Calculated properties

Within r2SCAN, orthorhombic Y3Cu3Ga8 intermetallic (Immm) is found to have a R(450 nm) of 58 %, a R(550 nm) of 57 %, a R(633 nm) of 60 % and a R(650 nm) of 61 %.
Within r2SCAN+rVV10, monoclinic SnHgCu2Te3S (Cm) is found to have a K0 of 56 GPa.
hexagonal lanthanum iron gallium germanide La3FeGa3Ge2 (P-62m) was studied in r2SCAN, where its La 5d partial density of states at the Fermi level per eV per La atom equals 0.37, its La 4f partial density of states at the Fermi level per eV per La atom equals 0.031, its Fe 3d partial density of states at the Fermi level per eV per Fe atom equals 0.39, its Ga 4s partial density of states at the Fermi level per eV per Ga atom equals 0.013, its Ga 4p partial density of states at the Fermi level per eV per Ga atom equals 0.077 and its Ge 4s partial density of states at the Fermi level per eV per Ge atom equals 0.005.
rhombohedral AuSb2Te (R-3m) was studied in r2SCAN+rVV10, where its unscreened plasma frequency equals 8.86 eV, its RMS Fermi velocity equals 12.6 ×10⁵ m/s, its ρ·λ equals 8.20 ×10⁻¹⁶ Ω m², its ħω_p,min equals 8.42 eV, its max. plasma freq. equals 9.67 eV and its ρ × λ (best axis) equals 6.98 ×10⁻¹⁶ Ω m².
tetragonal Ca5Zn4Ga intermetallic (P4/mmm) was studied in r2SCAN, where its ε2 at 3 eV excluding the intraband (Drude) term equals 5.7 and its ε2 at 5 eV excluding the intraband (Drude) term equals 4.5.
Within vdW-DF-C09, rhombohedral GeSi3 (R-3) is found to have a D(E) averaged from about 0.2 eV below to about 0.2 eV above EF of 0.100 states/eV per atom.
Within r2SCAN, monoclinic AlMgGeN3 (Cc) is found to have a mean atomic volume of 11.3 Å^3/atom.
rhombohedral scandium bismuth selenide Sc2BiSe (R-3m) was studied in r2SCAN, where its shear modulus G equals 45 GPa and its Young's modulus (Y) equals 111 GPa.
Within HSE06+D3(BJ), triclinic C16H20Te2 (P-1) is found to have a theoretical minimum direct band gap of 2.912 eV, a directional harmonic mean hole mass ⟨1/mh*⟩⁻¹ of 2.649 m_e, an arithmetic mean of the Voigt and Reuss shear moduli of 3.82 GPa, a modulus of elasticity (Hill average) of 10.26 GPa and an isotropic Poisson ratio (VRH) of 0.341.
Ca2MgAg3 (P63/mmc) was studied in r2SCAN, where its average energy of a set of vacancies equals 0.87 eV.
Within r2SCAN, monoclinic Ba2MgGa3 intermetallic (Cm) is found to have an unscreened plasma frequency of 2.83 eV, an RMS Fermi velocity of 3.96 ×10⁵ m/s, a ρ·λ of 25.5 ×10⁻¹⁶ Ω m², a ħω_p,min of 2.69 eV, a max. plasma freq. of 3.00 eV and a ρ × λ (best axis) of 22.7 ×10⁻¹⁶ Ω m².
A configurationally random alloy of ZrRh0.5Co0.5P (Pnma) was studied in r2SCAN, where its energy of mixing equals 14.7 meV atom⁻¹, its enthalpic interaction parameter equals 0.177 eV per shared site, its calculated density equals 7.72 g cm⁻³ and its (V − V_Vegard)/V_Vegard equals 0.3 %.